First-principles data

[hybrid DFT (HSE06)] Sr2LaF8 (Immm): maximum absolute local magnetic moment on F (atomic-sphere integration) = 0.46 μ_B
[r²SCAN+U] ZnCoPuO6 (P-31c): electric field gradient (EFG) V_zz at zinc nuclei = -0.63 ×10²¹ V/m², EFG asymmetry parameter η at the Zn site = 0.00, magnitude of e²qQ/h at the Zn site = 1.87 MHz, highest Zn NQR frequency = 0.561 MHz, electric field gradient (EFG) V_zz at cobalt nuclei = -2.74 ×10²¹ V/m², EFG asymmetry parameter η at the Co site = 0.00
[PET-OMat-S (machine-learned potential)] TaW₅Mo₂ (I4/mmm, No. 139): lowest Γ-point phonon frequency excluding acoustic modes (imaginary reported as negative) = 111.7 1/cm
[DFT (r2SCAN)] Y₃Pt₇Ge₂ (Cmmm, No. 65): E_form = -1.10 eV/atom
[r²SCAN shifted to the HSE06 gap] Sr₄Bi₆O₁₉ (I23, No. 197): coefficient of direct absorption for 589 nm light = 0.36 per μm, ideal solar cell efficiency for a 0.5 μm thick absorber with direct absorption only = 12.2 %
[DFT (r2SCAN)] K₃AmSi₂O₇ (Cmcm, No. 63): magnetic polarization J = 0.33 T
[r²SCAN+rVV10 shifted to the HSE06 gap] Na₄Ra₃Sb₄ (Immm, No. 71): computed excess of the optical onset over the energy gap = 0.33 eV, E_onset (direct absorption, α = 10/μm) = 2.27 eV, coefficient of direct absorption for 589 nm light = 9.2 per μm, ideal solar cell efficiency for a 0.5 μm thick absorber with direct absorption only = 3.7 %
[GFN1-xTB (tight binding)] Cu₇Te (Fm3̄m, No. 225) (remark: without LO-TO splitting): highest Γ-point phonon frequency = 178 1/cm
[hybrid DFT (HSE06)] Mn₂NbV₃O₁₂ (C2/m, No. 12): maximum absolute local magnetic moment on Mn (atomic-sphere integration) = 4.15 μ_B, maximum absolute local magnetic moment on V (atomic-sphere integration) = 0.12 μ_B
[DFT-PBEsol] LiSc₂OsO₆ (P2₁/c, No. 14): theoretical density = 6.110 g/cc, avg. NN distance r_NN = 1.983 Å, a = 5.016 Å, unit cell dimension b = 5.318 Å, cell parameter along the c axis = 9.086 Å, β angle of the conventional unit cell = 120.8 deg
[DFT (r2SCAN)] Y₅Zr₃N₈ (R3̄m, No. 166): 300 K resistivity of 8-nm-wide square nanowires from r2SCAN, corrected for spin-orbit interaction where applicable = 34.0 micro-ohm cm, r2SCAN Drude scattering time τ of electrons at 300 K, including any SOC correction = 10.5 fs, Ziman resistivity ρ_e-ph at T = 77 K (r²SCAN plus SOC correction, if any) = 0.88 micro-ohm cm, unscreened free-carrier plasma energy (r2SCAN meta-GGA, any SOC correction included) = 5.56 eV, temperature coefficient of the phonon-limited resistivity at 300 K (r2SCAN, with any spin-orbit correction) = 0.469 % per K, resistivity anisotropy ρ_max/ρ_min (r2SCAN, with any spin-orbit correction) = 1.02
[DFT (r2SCAN)] Hf2Rh5AlB2 (P4/mbm): ρ × λ (worst axis) = 47.2 ×10⁻¹⁶ Ω m²
[DFT-PBEsol] MgCa₂S₃ (Immm, No. 71): computed minimum direct band gap = 3.058 eV
[DFT (r2SCAN)] NbFeGe (P4/nmm): colour parameter L* = 79, a* coordinate in CIELAB color space = -1, colour coordinate b* = 4, CIELAB chroma C* = 4
[r²SCAN with HSE06 band edges] YAB (YAl₃(BO₃)₄) (R32, No. 155), B_Al defect (remark: further charges may be stable): number of unpaired electrons per defect of charge 0 = 0.00, number of unpaired electrons per defect of charge -1 = 1, number of unpaired electrons per defect of charge -2 = 0.00
[r²SCAN+rVV10] NbHfSTe₃ (P3m1, No. 156): E_form = -0.85 eV/atom
[DFT (r2SCAN)] Ba₂Cu₃Ge₅ (Ibam, No. 72): bare intraband plasma frequency ħω_p = 3.61 eV, smallest eigenvalue of the unscreened plasma frequency tensor = 2.77 eV, lowest-energy plasmon = 12.50 eV, Q_LSP (−ε′/ε″) at 633 nm = 0.04, solar absorptance at zero transmittance = 42 %, T_vis of a 10 nm film = 29 %
[hybrid DFT (HSE06)] Al₀.₄O₀.₆ glass, Feᵢ defect, site-averaged (remark: this method failed its lab check; a learned potential made the glass): effective electron–electron correlation energy U (charge state +2) = 2.66 eV, effective electron–electron correlation energy U (charge state +1) = 1.12 eV
[DFT (r2SCAN)] VInSn4 (P4/mcc): G = 23.6 GPa, Young's modulus = 60.7 GPa, Poisson ratio (ν) = 0.29, theoretical density = 7.29 g/cc, modulus of hydrostatic compression = 47.3 GPa
[DFT (r2SCAN)] RhSe (R3m, No. 160): B_0 = 128 GPa
[r²SCAN, from the optical spectrum] CdIn (Cmcm, No. 63): conduction-electron plasma energy = 8.20 eV
[hybrid DFT (HSE06)] zinc-blende SiGe (F4̄3m, No. 216), Fᵢ–C_Si center, chemically ordered alloy (remark: C_Si–F_i(-1) can rearrange into a lower defect; C_Si(0) can rearrange into a lower defect; F_i can rearrange into a lower defect): E_b for C_Si× + Fᵢ′ → (C_Si–Fᵢ)′ (isolated defects minus complex) = -0.18 eV
[DFT (r2SCAN)] ThMn12-type TiBe₁₂: interband contribution to ε_2 at 3 eV = 13, interband contribution to ε_2 at 5 eV = 13
[r²SCAN+rVV10] HoInTe₂ (R3̄m, No. 166): shortest Ho–Te bond length = 3.07 Å, shortest In–Te bond length = 3.37 Å
[r²SCAN+rVV10] NaZnGaBr₄ (P2₁/m, No. 11): energy above hull (E_hull) = 78 meV atom⁻¹, atomisation energy per atom = 2.75 eV/atom, theoretical density = 4.01 g/cc
[DFT (r2SCAN)] NiCu₂Au (Pmmm, No. 47): bare plasma frequency ω_pl = 5.77 eV, rms band velocity at the Fermi level = 6.58 ×10⁵ m/s, λ × ρ_0 = 9.98 ×10⁻¹⁶ Ω m², minimum plasma frequency = 5.54 eV, ħω_p (max) = 6.19 eV, resistivity–mean free path product along the best axis = 8.93 ×10⁻¹⁶ Ω m²
[DFT (r2SCAN)] Sr₃RhTi₂O₉ (P4/mmm, No. 123): average Bader volume per Sr atom = 15.5 Å3, average Bader volume per Rh atom = 10.2 Å3, average Bader volume per Ti atom = 6.7 Å3, average Bader volume per O atom = 12.2 Å3
[rev-vdW-DF2] As₈Te₃ (R3̄m, No. 166), under biaxial strain of -3% in the (0001) plane: mean atomic volume = 23.9 Å3/atom
[DFT (r2SCAN)] CaIr3Ge2 (P6/mmm): magnetization M = 0.00 μ_B/atom
[hybrid DFT (HSE06)] Cu(O₂)F (Pmn2₁, No. 31): computed bandgap energy = 0.64 eV
[DFT (r2SCAN)] Rb₄In₂SnTa₂O₁₂ (P3̄m1, No. 164): computed minimum direct energy gap = 3.63 eV
[DFT (r2SCAN)] TiMoCu (P4/nmm, No. 129), (100) surface plane, terminated by a half layer of TiMoCu, with TiMoCu beneath: outward relaxation of surface Ti atoms relative to the slab center = -0.16 Å, outward relaxation of surface Mo atoms relative to the slab center = -0.16 Å, outward relaxation of surface Cu atoms relative to the slab center = -0.09 Å